Simulation summary

formula & space group & functional & result \\
\hline
TlHg2UI6 & R-3 & r2SCAN+U & distance between the nearest uranium and iodine atoms 2.93 Å; distance between the nearest thallium and mercury atoms 3.43 Å \\
rhombohedral Nb$_{2}$Mn$_{3}$Ni & No. 166 & r2SCAN & distance between the nearest manganese and nickel atoms 2.46 Å; distance between the nearest niobium and manganese atoms 2.89 Å \\
NiAs-type CoSb & P63/mmc & r2SCAN & nearest-neighbour spacing d(Co–Co) 2.58 Å; distance between the nearest cobalt and antimony atoms 2.58 Å \\
monoclinic FeSn$_{2}$F$_{6}$ & No. 14 & r2SCAN+U & distance between the nearest iron and fluorine atoms 2.03 Å; distance between the nearest tin and fluorine atoms 2.07 Å \\
monoclinic Sr$_{2}$Cu$_{4}$Zn$_{5}$ & No. 12 & r2SCAN & nearest-neighbour spacing d(Cu–Cu) 2.38 Å; distance between the nearest copper and zinc atoms 2.45 Å; distance between the nearest strontium and copper atoms 3.10 Å \\
AgInW2O8 & C2/c & r2SCAN & distance between the nearest tungsten and oxygen atoms 1.78 Å; distance between the nearest indium and oxygen atoms 2.13 Å; distance between the nearest silver and oxygen atoms 2.28 Å \\
orthorhombic Fe$_{2}$Ni & No. 62 & r2SCAN & distance between the nearest iron and nickel atoms 2.45 Å; nearest-neighbour spacing d(Fe–Fe) 2.47 Å \\
tetragonal Fe$_{4}$RuIr$_{5}$ & No. 123 & r2SCAN & distance between the nearest iron and iridium atoms 2.59 Å; distance between the nearest ruthenium and iridium atoms 2.69 Å \\
hexagonal BaPtAu$_{3}$ & No. 194 & r2SCAN & distance between the nearest platinum and gold atoms 2.72 Å; distance between the nearest barium and gold atoms 3.37 Å \\
rhombohedral Er$_{3}$Pt$_{4}$ & No. 148 & r2SCAN & distance between the nearest erbium and platinum atoms 2.82 Å; nearest-neighbour spacing d(Pt–Pt) 2.83 Å \\
Ti3MoZn & Cmcm & r2SCAN & distance between the nearest titanium and molybdenum atoms 2.70 Å; distance between the nearest titanium and zinc atoms 2.70 Å \\
trigonal Mg$_{2}$MnI$_{6}$ & No. 162 & r2SCAN+U+rVV10 & distance between the nearest magnesium and iodine atoms 2.92 Å; distance between the nearest manganese and iodine atoms 2.92 Å \\
Fr5HCl4 & Immm & r2SCAN+rVV10 & distance between the nearest francium and hydrogen atoms 3.30 Å; distance between the nearest francium and chlorine atoms 3.49 Å \\
Cs2FeGaS4 & C2 & r2SCAN+rVV10 & distance between the nearest iron and sulfur atoms 2.28 Å; distance between the nearest gallium and sulfur atoms 2.28 Å; distance between the nearest cesium and sulfur atoms 3.61 Å \\
orthorhombic KBi(C$_{2}$O$_{4}$)$_{2}$·5H$_{2}$O & No. 43 & r2SCAN+rVV10 & distance between the nearest hydrogen and oxygen atoms 0.97 Å; distance between the nearest carbon and oxygen atoms 1.25 Å; distance between the nearest bismuth and oxygen atoms 2.39 Å; distance between the nearest potassium and oxygen atoms 2.77 Å \\
Cu2AuF8 & C2/m & r2SCAN+U+rVV10 & distance between the nearest copper and fluorine atoms 1.78 Å; distance between the nearest gold and fluorine atoms 1.92 Å \\
orthorhombic DyMn$_{2}$ & No. 63 & r2SCAN & nearest-neighbour spacing d(Mn–Mn) 2.71 Å; distance between the nearest dysprosium and manganese atoms 3.13 Å \\
rhombohedral Sc$_{2}$Zn$_{16}$Ga & No. 160 & r2SCAN & nearest-neighbour spacing d(Zn–Zn) 2.47 Å; distance between the nearest zinc and gallium atoms 2.56 Å; distance between the nearest scandium and gallium atoms 2.94 Å; distance between the nearest scandium and zinc atoms 2.99 Å \\
rhombohedral Mg$_{9}$Si$_{5}$ & No. 167 & r2SCAN & distance between the nearest magnesium and silicon atoms 2.69 Å \\
tetragonal CaAu$_{2}$Zn$_{2}$ & No. 139 & r2SCAN & nearest-neighbour spacing d(Zn–Zn) 2.43 Å; distance between the nearest gold and zinc atoms 2.58 Å; distance between the nearest calcium and gold atoms 3.27 Å \\
orthorhombic Y$_{2}$ScTe$_{3}$ & No. 71 & r2SCAN+rVV10 & distance between the nearest scandium and tellurium atoms 2.94 Å; distance between the nearest yttrium and tellurium atoms 3.03 Å \\
rhombohedral Zr$_{2}$MnIr$_{3}$ & No. 166 & r2SCAN & distance between the nearest manganese and iridium atoms 2.53 Å; distance between the nearest zirconium and iridium atoms 2.92 Å \\
orthorhombic NiMn$_{2}$Te$_{2}$ & No. 72 & r2SCAN+rVV10 & distance between the nearest nickel and tellurium atoms 2.60 Å; distance between the nearest nickel and manganese atoms 2.67 Å \\
tetragonal MnPd$_{9}$Sn$_{2}$ & No. 123 & r2SCAN & distance between the nearest manganese and palladium atoms 2.76 Å; nearest-neighbour spacing d(Pd–Pd) 2.76 Å; distance between the nearest palladium and tin atoms 2.81 Å \\
YAsSe4 & P-1 & r2SCAN+rVV10 & distance between the nearest arsenic and selenium atoms 2.29 Å; distance between the nearest yttrium and selenium atoms 2.85 Å \\
Ba2In2O5 & Ima2 & r2SCAN & distance between the nearest indium and oxygen atoms 2.04 Å; distance between the nearest barium and oxygen atoms 2.65 Å \\
monoclinic Cu$_{2}$(CH$_{4}$N$_{2}$S)(CN)$_{2}$ & No. 4 & r2SCAN & distance between the nearest nitrogen and hydrogen atoms 1.01 Å; distance between the nearest carbon and nitrogen atoms 1.17 Å; distance between the nearest carbon and sulfur atoms 1.75 Å; distance between the nearest copper and carbon atoms 1.84 Å \\
trigonal NaYPuCl$_{6}$ & No. 163 & r2SCAN+U & distance between the nearest yttrium and chlorine atoms 2.65 Å; distance between the nearest sodium and chlorine atoms 2.78 Å; distance between the nearest plutonium and chlorine atoms 2.90 Å \\
Ba6Pt2S & R-3 & r2SCAN & distance between the nearest barium and platinum atoms 3.14 Å; distance between the nearest barium and sulfur atoms 3.18 Å \\
V6O13 & C2/m & r2SCAN+U & distance between the nearest vanadium and oxygen atoms 1.64 Å \\
LaNi2GaSi & P4/nmm & r2SCAN & distance between the nearest nickel and silicon atoms 2.35 Å; distance between the nearest nickel and gallium atoms 2.48 Å; distance between the nearest lanthanum and nickel atoms 3.13 Å \\
monoclinic Mg$_{2}$Mn$_{3}$AlS$_{8}$ & No. 12 & r2SCAN & distance between the nearest manganese and sulfur atoms 2.35 Å; distance between the nearest aluminum and sulfur atoms 2.39 Å; distance between the nearest magnesium and sulfur atoms 2.42 Å \\